First-principles data

B2 ErAu / DFT-r2SCAN / bulk elastic modulus: 103 GPa
C12H14N4O6Zn (P-1) / r2SCAN+rVV10 / O–H nearest-neighbor distance: 0.98 angstrom / C–H nearest-neighbor distance: 1.08 angstrom / C–O nearest-neighbor distance: 1.24 angstrom / C–N nearest-neighbor distance: 1.33 angstrom / Zn–N nearest-neighbor distance: 2.10 angstrom
Cu2NiO4 (C2/c) / r2SCAN+U / 1D u$_{rms}$(Cu) at 0 K: 0.036 angstrom / 1D u$_{rms}$(Ni) at 0 K: 0.043 angstrom / 1D u$_{rms}$(O) at 0 K: 0.053 angstrom
HfCl$_{3}$ (No. 193) / r2SCAN+rVV10 / Im ε$_{inter}$ at ħω = 3 eV: 0.11 / Im ε$_{inter}$ at ħω = 5 eV: 0.13
Bi2MgO6 (P42/mnm), Sn on Bi's site / r2SCAN with HSE06 band edges (remark: further charges may be stable) / acceptor ionization energy (−/0): 0.51 eV / (−/0) CTL below the CBM: 0.52 eV
SrWON$_{2}$ (No. 1) / DFT-r2SCAN (remark: signs depend on the cell's orientation) / d11 coefficient: -3.8 pC/N / d12 coefficient: 4.2 pC/N / d13 coefficient: 1.3 pC/N / d14 coefficient: -8.0 pC/N / d15 coefficient: -55.4 pC/N / d16 coefficient: -13.4 pC/N
ordered Mg$_{0.5}$Zn$_{0.5}$Se(010) slab (No. 31), top layer MgSe, then MgSe, from the bulk band edges / r2SCAN+rVV10 / surface electron affinity: 3.69 eV
MnAlSi (No. 62) / DFT-r2SCAN / band gap pressure coefficient: 2.2 meV/GPa / computed band gap volume deformation potential: -0.42 eV / computed dE_g^dir/d ln V: -1.23 eV / incompressibility K: 191 GPa